Ba2AuAl4Si3 in P-4m2 by r2SCAN -> unscreened intraband plasma energy 3.52 eV, minimum unscreened plasma energy over polarizations 1.41 eV, energy of the lowest plasmon mode 12.58 eV, plasmonic quality factor −ε<sub>1</sub>/ε<sub>2</sub> at 633 nm 0.03, percentage of solar radiation absorbed by an opaque slab 41 %, visible light transmittance of a 10 nm film 23 %
Zr-Pt-Zn compound ZrPt<sub>4</sub>Zn<sub>3</sub> in Pmma by r2SCAN -> unscreened intraband plasma energy 4.30 eV, minimum unscreened plasma energy over polarizations 3.91 eV, energy of the lowest plasmon mode 13.40 eV, plasmonic quality factor −ε<sub>1</sub>/ε<sub>2</sub> at 633 nm 0.14, percentage of solar radiation absorbed by an opaque slab 41 %, visible light transmittance of a 10 nm film 25 %
Sc-Mn-In compound Sc<sub>6</sub>MnIn<sub>2</sub> in P-62m by r2SCAN -> unscreened intraband plasma energy 2.74 eV, minimum unscreened plasma energy over polarizations 1.18 eV, energy of the lowest plasmon mode 13.02 eV, percentage of solar radiation absorbed by an opaque slab 49 %, visible light transmittance of a 10 nm film 35 %, spectral width of the hyperbolic regime 0.00 eV
Y3AuIn2 in P4/mmm by r2SCAN -> unscreened intraband plasma energy 3.89 eV, minimum unscreened plasma energy over polarizations 3.84 eV, energy of the lowest plasmon mode 12.11 eV, plasmonic quality factor −ε<sub>1</sub>/ε<sub>2</sub> at 633 nm 0.09, percentage of solar radiation absorbed by an opaque slab 43 %, visible light transmittance of a 10 nm film 23 %
Ca2Ni3PdGe4 in P-4m2 by r2SCAN -> unscreened intraband plasma energy 4.92 eV, minimum unscreened plasma energy over polarizations 3.64 eV, energy of the lowest plasmon mode 15.63 eV, plasmonic quality factor −ε<sub>1</sub>/ε<sub>2</sub> at 633 nm 0.77, percentage of solar radiation absorbed by an opaque slab 35 %, visible light transmittance of a 10 nm film 40 %
Cu-Zn-Ga compound Cu<sub>5</sub>Zn<sub>4</sub>Ga in P4/mmm by r2SCAN -> unscreened intraband plasma energy 8.63 eV, minimum unscreened plasma energy over polarizations 8.09 eV, energy of the lowest plasmon mode 13.70 eV, plasmonic quality factor −ε<sub>1</sub>/ε<sub>2</sub> at 633 nm 0.94, percentage of solar radiation absorbed by an opaque slab 22 %, visible light transmittance of a 10 nm film 33 %
lanthanum silver zinc silicide (La<sub>3</sub>Ag<sub>2</sub>Zn<sub>2</sub>Si<sub>4</sub>) in Immm by r2SCAN -> unscreened intraband plasma energy 2.65 eV, minimum unscreened plasma energy over polarizations 1.84 eV, energy of the lowest plasmon mode 13.53 eV, percentage of solar radiation absorbed by an opaque slab 49 %, visible light transmittance of a 10 nm film 22 %, spectral width of the hyperbolic regime 0.00 eV
calcium lanthanum rhodium arsenide (CaLaRh<sub>2</sub>As<sub>2</sub>) in Imm2 by r2SCAN -> unscreened intraband plasma energy 3.14 eV, minimum unscreened plasma energy over polarizations 2.74 eV, energy of the lowest plasmon mode 13.43 eV, percentage of solar radiation absorbed by an opaque slab 47 %, visible light transmittance of a 10 nm film 30 %, spectral width of the hyperbolic regime 0.00 eV